First-principles data

crystal & symmetry & method & result \\
\hline
As$_2$CaHgSr & Cmc2$_1$ & GGA-PBEsol & unit cell volume 514.4 Å³; number of formula units Z 4; volume per atom 25.72 Å³ \\
Al$_5$HfRh$_2$ & I4/mmm & r²SCAN & unit cell volume (16 atoms) 244.8 Å³ \\